formula  symmetry  system  method  result
Ag3HfTe4  P-43m  temperature: 300  Boltzmann equation in PET-MAD, on a structure that the potential relaxed and DFT didn't  mean relative phonon linewidth at room temperature (BTE, machine-learning potential) 10.58 %
MgNi2In2  P21/m  -  r2SCAN  average interband ε₂ between 800 and 2500 nm 24